Computed values

- BaRhPb3 [No. 107]: PBEsol+DMFT electronic heat capacity coefficient γ 4.990 mJ/(mol K²)
- Hf3NiPd3As4 [No. 6]: r2SCAN energy above hull 13 meV/atom, cohesive energy 5.14 eV/atom, states at Fermi level 0.10 per eV per atom, unenhanced Sommerfeld coefficient 2.6 mJ/(mol K²), density 10.53 g/cm³, formation energy with spin-orbit coupling -0.821 eV/atom
- CaMgPtGa [No. 36]: r2SCAN energy above hull 15 meV/atom, cohesive energy 3.87 eV/atom, states at Fermi level 0.39 per eV per atom, unenhanced Sommerfeld coefficient 3.68 mJ/(mol K²), density 6.63 g/cm³, formation energy with spin-orbit coupling -0.773 eV/atom
- Nb2NiSe2S4 [No. 12]: r2SCAN+rVV10 energy above hull 30 meV/atom, cohesive energy 4.93 eV/atom, states at Fermi level 0.17 per eV per atom, unenhanced Sommerfeld coefficient 3.69 mJ/(mol K²), density 4.95 g/cm³
- AlC4N2H4Br3 [No. 15]: r2SCAN+rVV10 isochoric heat capacity (50 K) 60 J/(mol K), isochoric heat capacity (100 K) 99 J/(mol K), isochoric heat capacity (200 K) 143 J/(mol K), isochoric heat capacity (298 K) 176 J/(mol K), isochoric heat capacity (600 K) 248 J/(mol K), isochoric heat capacity (1000 K) 291 J/(mol K)
- Nb12MoW3 [No. 139], -1% (001) biaxial strain: PBEsol+DMFT electronic heat capacity coefficient γ 44.46 mJ/(mol K²)
- Mg3W5Ag2 [P4/nmm]: PET-MAD, harmonic, at constant volume, on a structure that the potential relaxed and DFT didn't harmonic heat capacity at 298 K by a learned potential 236 J/(mol K)
- Ti3Ru2Ir [No. 123]: r2SCAN energy above hull 25 meV/atom, cohesive energy 6.49 eV/atom, states at Fermi level 0.52 per eV per atom, unenhanced Sommerfeld coefficient 7.38 mJ/(mol K²), density 10.23 g/cm³, formation energy with spin-orbit coupling -0.857 eV/atom